{"compound": "CoRuHfSc", "space_group": "F-43m, No. 216", "method": "LDA", "cell volume (16 atoms) [Å³]": 241.6}
{"compound": "Zr2Te", "space_group": "P63/mmc", "method": "r²SCAN", "cell volume [Å³]": 147.4, "number of formula units Z": 2, "volume per atom [Å³]": 24.57}
{"compound": "Zn5SeTe4", "space_group": "I-4m2, No. 119", "method": "r²SCAN", "cell volume [Å³]": 546.9, "number of atoms in the cell": 20, "volume per atom [Å³]": 27.34}
{"compound": "perovskite VHoO3", "method": "HSE06", "cell volume [Å³]": 221.6, "number of atoms in the cell": 20}
{"compound": "Sn6SiGe3", "space_group": "Imm2, No. 44", "method": "PBEsol", "cell volume [Å³]": 582.0, "number of formula units Z": 2}
{"compound": "Li2BiSeBr3", "space_group": "R3m", "method": "r2SCAN+D4", "cell volume (hexagonal axes, 21 atoms) [Å³]": 590.1, "volume per atom [Å³]": 28.10}
{"compound": "Bi2LaLi2K", "space_group": "P-3m1, No. 164", "method": "HSE06", "cell volume [Å³]": 183.6, "number of atoms in the cell": 6}
{"compound": "VSn3Br8", "space_group": "R-3m, No. 166", "method": "r2SCAN+U+rVV10", "cell volume (hexagonal axes) [Å³]": 1160, "number of formula units Z": 3}
{"compound": "K5RbBr6", "space_group": "Cm", "method": "r²SCAN", "cell volume (24 atoms) [Å³]": 890.3}
{"compound": "Ga5RuLa", "space_group": "P4/mmm, No. 123", "method": "PBEsol", "cell volume [Å³]": 133.1, "number of formula units Z": 1}
{"compound": "SnInTa2S4", "space_group": "P-6m2, No. 187", "method": "PET-OMat-S (machine-learned potential)", "cell volume [Å³]": 343.5, "number of atoms in the cell": 16}
{"compound": "AuNiZr", "space_group": "I4mm, No. 107", "method": "r²SCAN", "cell volume (Z = 2) [Å³]": 99.30}